First-principles data

RbKPdTe2 (Imm2, orthorhombic) was studied in r²SCAN+rVV10, where its theoretical band-gap energy equals 0.72 eV.
Within PBE+D3(BJ), a nanosheet of MgZnCl4 (C2/m, monoclinic) (layer number N = 1) is found to have a VBM depth below vacuum of 7.89 eV.
Within DFT-r2SCAN, CaCdF4 (I4_1/amd, tetragonal) is found to have a crystallographic density D_x of 4.78 g/cm3, an energy above the convex hull of competing phases of 2 meV atom⁻¹ and an atomization energy per atom of 4.48 eV per atom.
VOF (Pmn21) was studied in DFT-PBE, where its bulk modulus B equals 151 GPa.
Sc2SnF8 (P4/nmm, tetragonal) was studied in r²SCAN+rVV10, where its ΔE_f equals -3.75 eV per atom.
Cs2AgZnF6 (P4_2/mnm, tetragonal) was studied in DFT-r2SCAN (remark: the magnetic order is undecided), where its magnetic moment per atom equals 0.00 μB per atom.
InAlN2 (R3m, rhombohedral) ((0001) biaxial strain, ε = +3%) was studied in DFT-PBEsol, where its electron effective mass equals 0.11 m_0.
Hf(CN2)2 (C2/c, monoclinic) was studied in DFT-PBE, where its crystallographic density D_x equals 3.59 g/cm3, its energy above the convex hull of competing phases equals 26 meV atom⁻¹ and its atomization energy per atom equals 6.68 eV per atom.